Task: estimate the r2SCAN meta-GGA result for Rb3As2 [C2/c, monoclinic].
Answer: volume of the conventional unit cell (Z = 4) 740.4 Å³

Q: What does r2SCAN meta-GGA give for CrRu2Pt6 [C2/m, monoclinic] (remark: not the ground state; doubtful)?
A: The cell volume (Z = 2) is 266.2 Å³.

Q: What does r2SCAN meta-GGA give for SrCaAu2 [Fm-3m, cubic]?
A: The conventional cell volume is 409.8 Å³ and the number of formula units Z is 4.

Task: estimate the DFT (PBEsol) result for Cr3W [Fm-3m, cubic].
Answer: volume of the unit cell (16 atoms) 197.7 Å³ and volume per atom 12.36 Å³

Task: estimate the r2SCAN+D4 result for AgAlS2 [Ibam].
Answer: cell volume (16 atoms) 330.6 Å³

Q: What does r2SCAN meta-GGA give for Sc5GeS4 [I4/m, tetragonal]?
A: The cell volume is 367.4 Å³ and the number of atoms in the cell is 20.

Task: estimate the DFT (PBEsol) result for MgTaRuPt [F-43m].
Answer: volume of the conventional unit cell (16 atoms) 246.5 Å³ and volume per atom 15.41 Å³

Task: estimate the r2SCAN meta-GGA result for LiMgIrSb [F-43m, cubic].
Answer: unit cell volume (16 atoms) 257.9 Å³